First-principles data

Formula; Symmetry; Method; Result
tetragonal W₅Ta; P4/mmm; rMS-RPBEl; "unit cell volume (6 atoms) 96.48 Å³; volume per atom 16.08 Å³"
tetragonal NaBiTi₂O₆; P4mm; HISS; "unit cell volume (10 atoms) 125.4 Å³; volume per atom 12.54 Å³"
α-Ta; -; r2SCAN+rVV10; "unit cell volume 36.00 Å³; number of atoms in the cell 2; volume per atom 18.00 Å³"
Cs2RbTaPo4; I-42m; r2SCAN+rVV10; unit cell volume (16 atoms) 756.0 Å³